formula; symmetry; functional; result; experiment
rhombohedral ordered Rb0.5Li0.5YS2; R-3m, No. 166; r2SCAN+rVV10; "density 3.52 g/cm3; E_hull (compound itself excluded from the hull) 6 meV/atom; crystal binding energy relative to isolated atoms 5.08 eV atom⁻¹"; -
cubic Cs4BaU3O12; Im-3, No. 204; r2SCAN; "density 7.08 g/cm3; E_hull (compound itself excluded from the hull) 35 meV/atom; crystal binding energy relative to isolated atoms 5.75 eV atom⁻¹"; -
hexagonal LiPdH3; P6/mmm, No. 191; r2SCAN; "density 4.16 g/cm3; crystal binding energy relative to isolated atoms 2.78 eV atom⁻¹; density of states at the Fermi energy 0.079 per eV per atom"; -
monoclinic MgCoGa2; P21/c, No. 14; r2SCAN+rVV10; "density 6.28 g/cm3; E_hull (compound itself excluded from the hull) -17 meV/atom; crystal binding energy relative to isolated atoms 3.44 eV atom⁻¹; density of states at the Fermi energy 0.15 per eV per atom"; -
monoclinic PbSnS2; P21, No. 4; r2SCAN+rVV10; "density 6.30 g/cm3; E_hull (compound itself excluded from the hull) 15 meV/atom; crystal binding energy relative to isolated atoms 3.76 eV atom⁻¹"; PbSnS2 (teallite, Pnma): density 6.57 g/cm³ (calculated from X-ray cell)
cubic Sn2Ta2O7; Fd-3m, No. 227; r2SCAN; "density 7.87 g/cm3; crystal binding energy relative to isolated atoms 6.21 eV atom⁻¹"; density 8.33 g/cm³ (sukulaite, synthetic)
chalcopyrite MgGeAs2; -; r2SCAN+rVV10; "density 4.20 g/cm3; E_hull (compound itself excluded from the hull) 13 meV/atom; crystal binding energy relative to isolated atoms 3.34 eV atom⁻¹"; -
orthorhombic BaFe2OSe2; Pmmn, No. 59; r2SCAN; "density 5.16 g/cm3; E_hull (compound itself excluded from the hull) 25 meV/atom; crystal binding energy relative to isolated atoms 4.61 eV atom⁻¹"; -
Cu6GaAl; Pmm2; r2SCAN; "density 8.21 g/cm3; E_hull (compound itself excluded from the hull) 2 meV/atom; crystal binding energy relative to isolated atoms 3.88 eV atom⁻¹; density of states at the Fermi energy 0.30 per eV per atom"; -
rhombohedral Li7Zr2N5; R3m, No. 160; r2SCAN; "density 3.71 g/cm3; E_hull (compound itself excluded from the hull) 85 meV/atom"; -
trigonal SrHf(BO3)2; P-31c, No. 163; r2SCAN; "density 5.23 g/cm3; E_hull (compound itself excluded from the hull) -10 meV/atom; crystal binding energy relative to isolated atoms 6.96 eV atom⁻¹"; -
hexagonal Hf; P6/mmm, No. 191; r2SCAN; "density 13.44 g/cm3; E_hull (compound itself excluded from the hull) 34 meV/atom; crystal binding energy relative to isolated atoms 6.33 eV atom⁻¹; density of states at the Fermi energy 0.67 per eV per atom"; "Hf (P63/mmc): cohesive energy 619 kJ/mol (atomisation enthalpy); Hf (hexagonal, P63/mmc): density 13.28 g/cm³ (293 K)"
rhombohedral LiPdF3; R3c, No. 161; r2SCAN; "density 4.79 g/cm3; E_hull (compound itself excluded from the hull) 30 meV/atom; crystal binding energy relative to isolated atoms 3.75 eV atom⁻¹"; -
tetragonal TbRu2P2; I4/mmm, No. 139; PBE; "density 8.89 g/cm3; E_hull (compound itself excluded from the hull) -42 meV/atom; density of states at the Fermi energy 0.40 per eV per atom"; -
hexagonal Zr5Te3; P63/mcm, No. 193; r2SCAN; "density 7.73 g/cm3; E_hull (compound itself excluded from the hull) 168 meV/atom; crystal binding energy relative to isolated atoms 5.06 eV atom⁻¹; density of states at the Fermi energy 0.50 per eV per atom"; -
antiperovskite Ti3TlN; -; r2SCAN; "density 8.07 g/cm3; E_hull (compound itself excluded from the hull) 38 meV/atom; crystal binding energy relative to isolated atoms 5.05 eV atom⁻¹; density of states at the Fermi energy 0.43 per eV per atom"; -